According to r²SCAN, Y3ZrTe4 (space group Pm-3m, cubic) has a total spin moment of 0.00 μB/formula unit.
At the AM05+SOC level, MnPt7 (space group Fm-3m, cubic) (remark: not the ground state) shows a total spin moment of 4.98 μB/formula unit.